DFT results

Task: estimate the r2SCAN+rVV10 result for monoclinic ordered Cs₁.₅K₀.₅AgSb (Pm).
Answer: computed band gap 1.3 eV

Q: What does HSE06 hybrid DFT give for hexagonal SrCu₃Se₃ (P6₃/m)?
A: The computed band gap is 0.0 eV.

Q: What does HSE06 hybrid DFT give for trigonal BiAlTeO₆ (P312)?
A: The computed band gap is 3.9 eV.

Q: What does r2SCAN+rVV10 give for hexagonal SrPd₆Sn₄ (P6̄m2)?
A: The computed band gap is 0.0 eV.

Q: What does SCAN give for LiCd2GaS4 (I-42m) (-1.5% biaxial strain in the (001) plane)?
A: The computed band gap is 2.4 eV.

Q: What does DFT-LDA give for Li8Zn (I4/mmm)?
A: The computed band gap is 0.0 eV.

Task: estimate the DFT-LDA result for the (112̄0) surface of rhombohedral Bi₂AsS (R3̄m) (6.0 Å thick).
Answer: computed band gap 0.0 eV

Q: What does r2SCAN+D3(BJ)+SOC give for FrK3Br4 (Cmmm)?
A: The computed band gap is 4.6 eV.

Q: What does r2SCAN meta-GGA give for monoclinic La₃Rh₂Zn₄ (C2/m)?
A: The computed band gap is 0.0 eV.

Task: estimate the HSE06 hybrid DFT result for hexagonal CsTbTe₂ (P6₃/mmc) (remark: 4f levels left out).
Answer: computed band gap 1.9 eV

Q: What does r2SCAN meta-GGA give for triclinic InGa₅P₄As₂ (P1)?
A: The computed band gap is 1.4 eV.

Q: What does DFT (PBEsol) give for cubic Li₂Ti₃VO₈ (P4₃32) (remark: not the ground state)?
A: The computed band gap is 0.0 eV.